With r2SCAN, we obtain for Sc4Ni2ZnGa (R-3m) a Drude plasma frequency of 4.64 eV, an RMS Fermi velocity of 4.82 ×10⁵ m/s, a ρ0λ product of 11.2 ×10⁻¹⁶ Ω m², a lowest plasma frequency ωp of 4.62 eV, a max. plasma freq. of 4.66 eV and a product of resistivity and electron mean free path along the most favourable axis of 11.2 ×10⁻¹⁶ Ω m². Calculations on CuCd2AlS4 (I-4) (on the lattice of CuHg2AlS4) with AM05 yield a computed minimum direct band gap of 0.888 eV. With r2SCAN, we obtain for FePdNi2B2 (Fmm2) (remark: not the ground state) a net magnetization of 0.5 μB/atom. With r2SCAN, we obtain for K2UTiN4 (P2/m) a minimum titanium–nitrogen bond distance d_min of 2.06 Å, a minimum uranium–nitrogen bond distance d_min of 2.09 Å and a minimum potassium–nitrogen bond distance d_min of 2.83 Å.